C13H12N2O2 (P-1, triclinic) by r2SCAN+rVV10 => 2p-projected electron count per C site in the occupied bands 2.7, occupied C 2p band centre relative to the VBM -4.68 eV, 1s-projected electron count per H site in the occupied bands 0.7, occupied H 1s band centre relative to the VBM -5.04 eV, 2p-projected electron count per O site in the occupied bands 4.5, occupied O 2p band centre relative to the VBM -3.41 eV
MgZr(PO4)2·4H2O (P-1) by r2SCAN => 4d-projected electron count per Zr site in the occupied bands 1.7, occupied Zr 4d band centre relative to the VBM -3.76 eV, 1s-projected electron count per H site in the occupied bands 0.4, occupied H 1s band centre relative to the VBM -6.87 eV, 3p-projected electron count per P site in the occupied bands 1.0, occupied P 3p band centre relative to the VBM -4.76 eV
ThSn2 (Cmcm, orthorhombic) by r2SCAN => 6d-projected electron count per Th site in the occupied bands 3.0, EF-referenced center of mass of the occupied Th 6d partial DOS -2.34 eV, 5f-projected electron count per Th site in the occupied bands 0.4, EF-referenced center of mass of the occupied Th 5f partial DOS -1.47 eV, 5s-projected electron count per Sn site in the occupied bands 1.4, EF-referenced center of mass of the occupied Sn 5s partial DOS -7.23 eV
Ti2CuGa (P4/mmm, tetragonal) by r2SCAN => 4p-projected electron count per Ga site in the occupied bands 2.7, EF-referenced center of mass of the occupied Ga 4p partial DOS -2.87 eV
CuMg14NiO16 (Pmmm, orthorhombic) by r2SCAN+U => 3d-projected electron count per Cu site in the occupied bands 9.2, occupied Cu 3d band centre relative to the VBM -4.26 eV, 3d-projected electron count per Ni site in the occupied bands 8.2, occupied Ni 3d band centre relative to the VBM -3.17 eV, 2p-projected electron count per O site in the occupied bands 5.5, occupied O 2p band centre relative to the VBM -3.37 eV
BaPd2Sn2 (P21/m) by r2SCAN => 5p-projected electron count per Ba site in the occupied bands 6.0, EF-referenced center of mass of the occupied Ba 5p partial DOS -13.49 eV, 4d-projected electron count per Pd site in the occupied bands 9.4, EF-referenced center of mass of the occupied Pd 4d partial DOS -3.12 eV, 5s-projected electron count per Sn site in the occupied bands 1.5, EF-referenced center of mass of the occupied Sn 5s partial DOS -7.30 eV
Sr3O(CO4) (I4/mcm, tetragonal) by r2SCAN => 2p-projected electron count per C site in the occupied bands 1.2, occupied C 2p band centre relative to the VBM -6.14 eV, 2p-projected electron count per O site in the occupied bands 5.1, occupied O 2p band centre relative to the VBM -2.22 eV
Cs2AgSnCl6 (I4/mmm, tetragonal) by r2SCAN+rVV10 => 5p-projected electron count per Cs site in the occupied bands 6.0, EF-referenced center of mass of the occupied Cs 5p partial DOS -8.33 eV, 4d-projected electron count per Ag site in the occupied bands 9.8, EF-referenced center of mass of the occupied Ag 4d partial DOS -3.55 eV, 5s-projected electron count per Sn site in the occupied bands 1.6, EF-referenced center of mass of the occupied Sn 5s partial DOS -6.33 eV
NiPdB (P2_1/m, monoclinic) by r2SCAN => 3d-projected electron count per Ni site in the occupied bands 8.8, EF-referenced center of mass of the occupied Ni 3d partial DOS -2.36 eV, 4d-projected electron count per Pd site in the occupied bands 9.2, EF-referenced center of mass of the occupied Pd 4d partial DOS -3.35 eV, 2p-projected electron count per B site in the occupied bands 2.6, EF-referenced center of mass of the occupied B 2p partial DOS -5.78 eV
Mn2I3Cl (C2/m, monoclinic) by r2SCAN+U+rVV10 => 3d-projected electron count per Mn site in the occupied bands 5.2, occupied Mn 3d band centre relative to the VBM -3.89 eV, 5p-projected electron count per I site in the occupied bands 5.5, occupied I 5p band centre relative to the VBM -2.04 eV, 3p-projected electron count per Cl site in the occupied bands 5.6, occupied Cl 3p band centre relative to the VBM -3.45 eV
KAgCd2Br6 (C2/c, monoclinic) by r2SCAN+rVV10 => 4p-projected electron count per Br site in the occupied bands 5.6, occupied Br 4p band centre relative to the VBM -1.92 eV
K2PuI4Br2 (C2/m, monoclinic) by r2SCAN+U => 3p-projected electron count per K site in the occupied bands 6.0, occupied K 3p band centre relative to the VBM -13.09 eV, 6d-projected electron count per Pu site in the occupied bands 2.4, 5f-projected electron count per Pu site in the occupied bands 5.0, occupied Pu 5f band centre relative to the VBM -2.01 eV, 5p-projected electron count per I site in the occupied bands 5.3
Fe2Rh3Zn (P4/mmm, tetragonal) by r2SCAN => 3d-projected electron count per Fe site in the occupied bands 6.4, EF-referenced center of mass of the occupied Fe 3d partial DOS -4.11 eV, 4d-projected electron count per Rh site in the occupied bands 8.5, EF-referenced center of mass of the occupied Rh 4d partial DOS -2.95 eV, 3d-projected electron count per Zn site in the occupied bands 10, EF-referenced center of mass of the occupied Zn 3d partial DOS -7.23 eV
Sr2MgPd3Ga4 (P-4m2, tetragonal) by r2SCAN => 4d-projected electron count per Pd site in the occupied bands 9.4, EF-referenced center of mass of the occupied Pd 4d partial DOS -3.28 eV, 4s-projected electron count per Ga site in the occupied bands 1.4, EF-referenced center of mass of the occupied Ga 4s partial DOS -6.26 eV, 4p-projected electron count per Ga site in the occupied bands 2.4, EF-referenced center of mass of the occupied Ga 4p partial DOS -2.33 eV
Au2Be (I4/mmm, tetragonal) by r2SCAN => 5d-projected electron count per Au site in the occupied bands 9.6, EF-referenced center of mass of the occupied Au 5d partial DOS -5.19 eV
MnCrWO6 (P-1) by r2SCAN+U => 2p-projected electron count per O site in the occupied bands 4.9, occupied O 2p band centre relative to the VBM -3.58 eV